Calculated properties

orthorhombic LiSi₂P₃ (Imm2)
functional: optB86b-vdW
enthalpy of formation: -0.31 eV per atom

rhombohedral Mg₅Sn₃Se₈ (R-3m)
functional: DFT (r2SCAN)
lowest zone-center optical phonon frequency (negative if imaginary): 54.85 cm-1

monoclinic CdZn₃Se₂STe (Cm)
functional: DFT (r2SCAN)
enthalpy of formation: -0.72 eV per atom

gamma-glycine (aminoacetic acid)
functional: r2SCAN+rVV10
elastic stiffness C15: -1.7 GPa

SrNiF6 (R-3m), at 16 GPa
functional: DFT-PBEsol
remark: without LO-TO splitting
highest Γ-point phonon frequency: 690 cm-1

tetragonal V₂FePd₅ (I4/mmm), with the lattice vectors of Co₂FePd₅
functional: DFT (r2SCAN)
net spin moment: 0.51 μB/atom

orthorhombic HfO₂ (hafnium dioxide) (Pmn2₁)
functional: TASK
theoretical band gap: 5.16 eV
lab value: HfO2 (monoclinic, P21/c): band gap = 5.8 eV

trigonal AuIn₂Te₄ (P3m1)
functional: r2SCAN+rVV10
bandgap calculated with spin–orbit coupling (SOC): 0.00 eV